formula	symmetry	case	functional	result
Ca-Cu-Ga compound CaCuGa6	No. 123	-	DFT-r2SCAN	energy width ΔE of the hyperbolic window 0.00 eV; absorptive part ε2 of the interband dielectric function averaged from 800 to 2500 nm 35
In-Sn-Bi compound In8SnBi6	No. 148	-	r²SCAN+rVV10	band center ε_5p − EF of occupied Sn states -2.88 eV; number of electrons in occupied 6s states per Bi atom 1.7; band center ε_6s − EF of occupied Bi states -10.91 eV; number of electrons in occupied 6p states per Bi atom 3.2; band center ε_6p − EF of occupied Bi states -2.95 eV
Co-Pt compound Co2Pt	No. 63	90° spiral spin structure	DFT (LDA)	calculated E_gap 0.00 eV
HgZr2O5	Cmcm	-	DFT-HSE06	calculated smallest direct band-gap energy Eg,dir 3.53 eV; calculated electronic band gap Eg with SOC included 3.49 eV; theoretical density 6.48 g/cc; E_compound − E_competing phases 101 meV per atom